r2SCAN predicts that Sb substituting for Hf in Ba4HfO6 (space group R-3c) (1 in 4) has a total spin magnetic moment of the cell of 1 μB and a largest local magnetic moment (spin contribution) of 0.187 μB.